Computed values

Crystal & Space group & System & Method & Remark & Result \\
\hline
Sr-Pd-Cu compound Sr3Pd8Cu & R3m & - & r2SCAN & - & unscreened Drude plasma energy 2.97 eV; minimum Drude plasma frequency over polarization directions 2.70 eV; lowest plasmon energy 9.25 eV; plasmonic quality factor −ε1/ε2 at 633 nm 0.27; solar absorptivity of the opaque material 43 %; light transmittance τv of a 10 nm layer 31 % \\
lanthanum palladium arsenide (LaPdAs) & P-6m2 & - & SOGGA & - & C13 57.01 GPa; C33 137.5 GPa; C44 40.43 GPa; ν (Hill average) 0.312; polycrystalline longitudinal sound velocity 4.496 km/s; S-wave velocity of the polycrystalline material 2.350 km/s \\
nickel gold indium oxide (NiAu2InO6) & C2/c & - & HSE06 & - & ε_inf 6.74; optical refractive index 2.60; birefringence 0.647; below-gap reflectance 0.197; electronic polarizability αe 18.6 Å³ per formula unit \\
CsOSe2U & P21/m & - & r2SCAN+rVV10 shifted to the HSE06 gap & - & long-wavelength refractive index 2.12; ε_inf 4.51; real part of the complex refractive index at 589 nm 2.23; double refraction at long wavelengths 0.275; Δn at 589 nm 0.359; direct absorption edge (α = 1 μm⁻¹) 2.79 eV \\
cesium thorium gold selenide (Cs2ThAu2Se4) & C2/m & - & PBEsol & - & volume 32 Å3/atom \\
Sr-Zn-Bi compound SrZn2Bi2 & P-3m1 & - & r2SCAN+rVV10 & - & CIELAB lightness L* 74; CIELAB a* 0.00; CIELAB b* -6; C*ab 6 \\
europium aluminum selenide (EuAl2Se4) & Cccm & - & r2SCAN+rVV10 & - & stiffness matrix element C44 15.7 GPa; stiffness matrix element C55 24.0 GPa; stiffness matrix element C66 28.3 GPa \\
mercury manganese chloride (HgMnCl4) & R-3m & - & HSE06 & - & calculated minimum vertical gap between the valence and conduction bands 3.43 eV; calculated band gap including spin-orbit coupling 3.42 eV \\
lithium niobium oxide (Li8NbO6) & P-1 & 300 K & r2SCAN & - & intragranular κ_lat along the a axis (grain size 100 nm) 3.3 W/m-K; κL along b in a single 100 nm grain 3.3 W/m-K; lattice thermal conductivity along the c axis within a single 100 nm grain 3.6 W/m-K \\
thallium(I) telluride & C2/c & - & r2SCAN+rVV10 & - & mean Bader basin volume V_Bader of Tl 30.4 Å³; mean Bader basin volume V_Bader of Te 38.6 Å³ \\
Cu2MgO4 & I41/a & at 300 K & r2SCAN & - & intragranular κ_lat along the a axis (grain size 100 nm) 4.7 W/m-K; κL along b in a single 100 nm grain 4.7 W/m-K; lattice thermal conductivity along the c axis within a single 100 nm grain 4.5 W/m-K \\
C13H12Cl2N2OZn & P-1 & - & r2SCAN+rVV10 & - & effective mass of electrons 16.00 m₀ \\
V-W-Sn compound VWSn & I4/mmm & (101) surface, 12.5 Å thick film & PBEsol & - & electronic density of states near the Fermi level (within about 0.2 eV) 0.960 states/eV per atom \\
silver tantalum tungsten oxide (AgTaWO6) & R3 & - & r2SCAN & - & mass per unit volume 8.14 g/cc; E_hull (compound itself excluded from the hull) 26 meV/atom; cohesive energy 6.23 eV per atom \\
lanthanum platinum aluminum germanide (La3PtAl3Ge2) & P-62m & - & r2SCAN & - & La 5d PDOS at EF (states/eV/La atom) 0.65; La 4f PDOS at EF (states/eV/La atom) 0.091; Pt 5d PDOS at EF (states/eV/Pt atom) 0.51; Al 3p PDOS at EF (states/eV/Al atom) 0.38; Ge 4s PDOS at EF (states/eV/Ge atom) 0.054; Ge 4p PDOS at EF (states/eV/Ge atom) 0.16 \\
cobalt nickel silver nitride (CoNi2AgN) & P4/mmm & - & r2SCAN & - & degree of spin polarization of the current 7 % \\
Mg-La-Cu compound MgLaCu2 & Fm-3m & +3.6% (111) biaxial strain, out-of-plane dimension fixed & r2SCAN & without LO-TO splitting & maximum zone-center phonon frequency (no LO-TO splitting) 219 cm^-1 \\
potassium vanadium fluoride (KVF4) & Pna21 & - & r2SCAN+U shifted to the HSE06 gap & - & RI at 589 nm (along a) 1.51; index of refraction along b at a wavelength of 589 nm 1.47; index of refraction for c-polarized light (589 nm) 1.46 \\
S3Sc3Se & I4132 & neutral missing S atom (v_S), sulfur chemical potential at its upper limit & r2SCAN & - & defect formation energy without geometry optimisation 4.67 eV; Δμ_tot 0.0 μB \\
zirconium tungsten titanium carbide (Zr2WTi2C5) & R3m & +2% axial strain in the [0001] direction & r2SCAN & - & electronic density of states near the Fermi level (within about 0.2 eV) 0.203 states/eV per atom; strain-induced change in total energy 6.142 meV/atom; uniaxial stress σ (positive in tension) 8.752 GPa \\
Cu3Li2O8Sb & R-3 & - & HSE06 & - & calculated minimum vertical gap between the valence and conduction bands 2.23 eV; calculated band gap including spin-orbit coupling 2.05 eV; calculated lowest direct bandgap including spin-orbit interaction 2.24 eV \\
CaAl3(BO3)4 & R32 & - & r2SCAN & - & spontaneous magnetization 0.064 T \\
non-crystalline (In2O3)0.418(GeO2)0.312(WO3)0.27 & - & - & r2SCAN+rVV10 & a learned potential made the glass & mass density ρm 6.341 g/cc; elastic modulus 84.551 GPa; average cation coordination number 5.299; average bond length d_avg 2.028 Å; ΔE_form -1.905 eV per atom \\
fcc Au(110) on a cubic Li2AgSb(110) substrate, coincidence cell 3 & - & - & r2SCAN+rVV10 with HSE06 band edges & this method failed a lab check: a barrier's change between two metals on one substrate & ΦBn 0.958 eV; ΦBp -0.293 eV \\